Simulation summary

MgPt2Sn3 in Pn-3m
functional: r²SCAN
shear modulus G: 45 GPa
Young modulus: 119 GPa

intermetallic MgIr2In2 in #71
functional: r²SCAN
shear modulus G: 58.5 GPa
Young modulus: 154 GPa
Poisson ratio: 0.32
crystal density: 11.7 g/cm^3
K: 139 GPa
universal elastic anisotropy index: 0.20

intermetallic Ca2RhCuIn in #44
functional: r²SCAN
shear modulus G: 26.5 GPa
Young modulus: 69.7 GPa
Poisson ratio: 0.32
crystal density: 5.44 g/cm^3
K: 60.9 GPa
universal elastic anisotropy index: 0.33

intermetallic Ba2Zn3Ga in #8
functional: r²SCAN
shear modulus G: 15.2 GPa
Young modulus: 39.0 GPa
Poisson ratio: 0.28
crystal density: 5.31 g/cm^3
K: 28.8 GPa